Computed values

1. KSb2 (space group C2/m, #12): r2SCAN+rVV10 rms displacement along one axis at 0 K (K) 0.070 Å, rms displacement along one axis at 0 K (Sb) 0.044 Å
2. CoFeP2Zr4 (space group Pm, #6): r²SCAN volume 17 Å³ per atom
3. MgCdSi2P4 (space group I-4), holes: r2SCAN with spin–orbit coupling highest power factor over relaxation time (300 K) 41 ×10¹⁰ W/(m K² s), highest power factor over relaxation time (600 K) 65 ×10¹⁰ W/(m K² s), highest power factor over relaxation time (900 K) 71 ×10¹⁰ W/(m K² s)
4. CrCuSe2 (space group R3m, #160), neutral copper vacancy, Cu-rich limit: r²SCAN defect formation energy -0.2 eV
5. RbCdBr2F (space group P21/m): r2SCAN+rVV10 mean electron mass 0.40 electron masses
6. Zr2Fe2Ge2C (space group C2/m): r²SCAN states at the Fermi level 0.27 per eV per atom
7. HfZrO4 (space group Pc), La on Hf's site next to Sr on Hf's site, an ordered alloy: PBE0 (remark: the host may rearrange around La_Hf–Sr_Hf(+2); the host may rearrange around La_Hf(+1); the host may rearrange around Sr_Hf(+1)) binding energy (positive if they attract) (La_Hf(+1) + Sr_Hf(+1) → La_Hf–Sr_Hf(+2)) 0.04 eV
8. Bi2CoFeO6 (space group P4mm, #99), (101)-oriented surface: r²SCAN (remark: may be polar) surface energy 1.0 J/m²
9. C28H24N2O4S4 (space group P-1, #2), at a pressure of 1 GPa: HSEsol calculated smallest direct gap 1.813 eV
10. Ag3SbSe2S2 (space group C2), Er on Ag's site, site 2a at 0 0 0: r2SCAN+rVV10 with HSE06 band edges (remark: further charges may be stable) zero phonon line (electron capture at charge +1) 0.57 eV, relaxation energy (electron capture at charge +1) 0.48 eV, mean phonon energy (electron capture at charge +1) 17 meV, classical barrier to nonradiative capture (electron capture at charge +1) 0.00 eV
11. Cl6KRe (space group F-43m, #216): r2SCAN+rVV10 site moments (Re) 1.24 μB
12. Hf3Ni12Sn (space group P4/mmm, #123): r²SCAN states at the Fermi level 0.10 per eV per atom